Task: estimate the r2SCAN result for Yb2Fe12P7 in P-6.
Answer: E_coh 4.52 eV per atom, electronic density of states at the Fermi level N(EF) 0.58 per eV per atom, bare linear specific-heat coefficient γb 28.8 mJ/(mol K²), density 7.56 g/cm3 and formation energy per atom including spin-orbit coupling -0.542 eV per atom